Computed values

perovskite strontium hafnium sulfide by r²SCAN => density 5.17 g/cm³, energy above competing phases 7 meV/atom, cohesive energy 5.49 eV/atom
VFeCo₂ (P4/mmm, tetragonal) by r²SCAN => field gradient Vzz (Co) -1.42 ×10²¹ V/m², field gradient's asymmetry (Co) 0.24, quadrupole coupling size (Co) 14.4 MHz, highest NQR line (Co) 3.07 MHz
ordered In₀.₅Ga₀.₅P₀.₂₅As₀.₇₅ (P3m1, trigonal) by r²SCAN => lattice constant a 4.111 Å, lattice constant c 13.62 Å, density 5.204 g/cm³, mean distance to the nearest neighbour 2.491 Å, shortest distance from Ga to its first shell of neighbours 2.451 Å, longest distance from Ga to its first shell of neighbours 2.500 Å
VCr₂Ir₅ (Immm, orthorhombic) by r²SCAN => nearest neighbours (Cr–Ir) 2.68 Å, nearest neighbours (Ir–Ir) 2.68 Å, nearest neighbours (V–Ir) 2.68 Å
Tl2Zn(H2P2O7)2·2H2O (P-1) by r²SCAN (remark: without LO-TO splitting) => highest zone-center phonon frequency 3420 cm-1
Ca₂Pt₂Al (Immm, orthorhombic) by PET-OMat-S (machine-learned potential) => formation energy -0.99 eV/atom
Cs2Li2FeO4 (P-1) by r2SCAN+U => mean electron effective mass 25.00 m_e
ordered Zr₀.₅Ti₁.₅InN (P3m1, trigonal) by r²SCAN => electrons per atom (filled shells, In 5p) 2.3, band centre from the Fermi level (filled shells, In 5p) -3.14 eV, electrons per atom (filled shells, N 2p) 4.1, band centre from the Fermi level (filled shells, N 2p) -5.57 eV
Ca₂Au₃ZnGe₄ (P-4m2, tetragonal) by r²SCAN => formation energy -0.46 eV/atom
KBaSrO6At (F-43m) by PET-MAD-S 1.6 (machine-learned potential) => lowest optical phonon at the zone centre (negative if imaginary) -166.9 cm⁻¹
ScPd₅Al₄ (P4/mmm, tetragonal) by PET-OMat-S (machine-learned potential) => formation energy -0.87 eV/atom
MgAg(110) deposited on GdVO₄(100) by r2SCAN+rVV10 (remark: this method failed a lab check: work of separation) => work of separation 0.80 J/m²
Ta₂Co₂AlSb (I-42d, tetragonal) by HSE06 + spin-orbit coupling => undoped conductivity over relaxation time (a, 600 K) 2.7e-05 ×10¹⁸ per Ω m s, undoped conductivity over relaxation time (a, 900 K) 0.0039 ×10¹⁸ per Ω m s, undoped conductivity over relaxation time (c, 600 K) 1.8e-05 ×10¹⁸ per Ω m s, undoped conductivity over relaxation time (c, 900 K) 0.0028 ×10¹⁸ per Ω m s
rutile germanium(IV) oxide (P4₂/mnm, tetragonal), C-on-O substitution (C_O) by HSE06 (remark: further charges may be stable) => zero phonon line (hole capture at charge -1) 2.13 eV, relaxation energy (hole capture at charge -1) 0.91 eV, mean phonon energy (hole capture at charge -1) 76 meV, lower bound on the Huang Rhys factor (hole capture at charge -1) 12.0, classical barrier to nonradiative capture (hole capture at charge -1) 0.41 eV, emission peak if radiative (hole capture at charge -1) 1.23 eV
BaCaMgSbP (Cmc2₁, orthorhombic) by HSE06 + spin-orbit coupling => undoped conductivity over relaxation time (a, 600 K) 9.9e-05 ×10¹⁸ per Ω m s, undoped conductivity over relaxation time (a, 900 K) 0.0085 ×10¹⁸ per Ω m s, undoped conductivity over relaxation time (b, 600 K) 1.5e-05 ×10¹⁸ per Ω m s, undoped conductivity over relaxation time (b, 900 K) 0.0012 ×10¹⁸ per Ω m s, undoped conductivity over relaxation time (c, 600 K) 3.3e-05 ×10¹⁸ per Ω m s, undoped conductivity over relaxation time (c, 900 K) 0.0027 ×10¹⁸ per Ω m s
SrAu₂Se₂ (C2/c, monoclinic) by HSE06 (remark: doubtful: it includes the strain energy of another functional's geometry) => formation energy -0.82 eV/atom
SrPdAgGe2 (I-4m2) by r²SCAN => electrons per atom (filled shells, Ge 4p) 3.2, band centre from the Fermi level (filled shells, Ge 4p) -2.81 eV
Rb₂Ni₃S₄ (Fmmm, orthorhombic), at 600 kelvin by r²SCAN => cubic forces at classical thermal displacements percent of harmonic 29, four phonon percent of heat carrying phonons scattering 23, tunnelling percent of conductivity 9
C₁₈H₃₀CoN₈O₁₀ (P-1, triclinic) by r2SCAN+rVV10 => mean Bader basin volume (Co) 9.3 Å³, mean Bader basin volume (C) 8.6 Å³, mean Bader basin volume (O) 16.5 Å³, mean Bader basin volume (N) 14.4 Å³, mean Bader basin volume (H) 4.2 Å³
SrGaGe₂ (P-3m1, trigonal) by r²SCAN => unscreened plasma energy of free electrons 2.07 eV, least unscreened plasma energy over polarisations 1.43 eV, lowest plasmon 13.73 eV, sunlight absorbed by an opaque piece 54 %, daylight through a 10 nm film 23 %, width of hyperbolic range 0.00 eV
Zr₈Co₂Zn (C2/m, monoclinic) by r²SCAN => interband ε2 (3 eV) 19, interband ε2 (5 eV) 8.2
ZnNiFeF₆ (P4₂nm, tetragonal) by HSE06 => computed least direct gap 3.35 eV
Pd₉Ni₂Au (P4/mmm, tetragonal), at 3 GPa by PBEsol+DMFT => largest lasting moment of a d shell in the paramagnet 0.824 μB, largest instantaneous moment of a d shell 1.053 μB
Zr2CuSb3 (P-4m2) by PBEsol + spin-orbit coupling => resistivity rise at 300 K 0.35 % per K, resistivity at 77 K 8.2 μΩ cm, resistivity of 8nm wire along best of three axes at 300 K 55 μΩ cm, current weighted mean free path at 300 K 4.9 nm, Drude lifetime at 300 K 9.1 fs, electronic thermal conductivity by Wiedemann Franz at 300 K 16 W/(m K)